Simulation summary

Crystal  Space group  Theory  Result
NaB3H8  Pmn21  r2SCAN+rVV10  switching barrier upper bound 186 meV/atom; polar well depth upper bound 186 meV/atom; non-polar reference's energy above the crystal 186 meV/atom
K2S3  Cmc21  r2SCAN+rVV10  switching barrier upper bound 229 meV/atom; polar well depth upper bound 109 meV/atom; non-polar reference's energy above the crystal 229 meV/atom
NH4FePO4·H2O  Pc  r2SCAN+U+rVV10  switching barrier upper bound 221 meV/atom